Computed values

ordered In₁.₂₅Al₀.₇₅NSb (R3m, no. 160); PET-OMAD-S (machine-learned potential); formation energy from the elements: -0.04 eV/atom
Li₃Ca₂US₆ (C2/m, no. 12); r2SCAN meta-GGA; formation energy from the elements: -1.89 eV/atom
Cs2CuCl (Cmcm); DFT (PBEsol); formation energy from the elements: -0.80 eV/atom
ordered CaSe₀.₂S₀.₈ (C2/m, no. 12); r2SCAN meta-GGA; formation energy from the elements: -2.43 eV/atom
CsKMg₂BiSb (Aem2, no. 39); HSE06 hybrid DFT; formation energy from the elements: -0.62 eV/atom
NaTl(BF₄)₂ (P3̄, no. 147); r2SCAN meta-GGA; formation energy from the elements: -3.00 eV/atom
Ru4Al3P (Pmmm); r2SCAN meta-GGA; formation energy from the elements: -0.70 eV/atom
orthorhombic copper(II) telluride; HSEsol; formation energy from the elements: -0.14 eV/atom [observed: formation enthalpy -6 kcal/mol (298 K)]
MgGe₂ (P6/mmm, no. 191); r2SCAN meta-GGA; formation energy from the elements: 0.15 eV/atom
ScHf₂Zn (I4/mmm, no. 139); r2SCAN meta-GGA; formation energy from the elements: -0.14 eV/atom
Ba₂PdAu₄Sn₃ (P4̄m2, no. 115); r2SCAN meta-GGA; formation energy from the elements: -0.60 eV/atom
RhPt₈ (I4/mmm, no. 139); r2SCAN meta-GGA; formation energy from the elements: 0.00 eV/atom